Crystal	Space group	Functional	Volume of the conventional unit cell [Å³]	Number of atoms in the cell
trigonal Hf$_3$SSe$_3$Te$_2$	P3m1	rev-vdW-DF2	234.1	9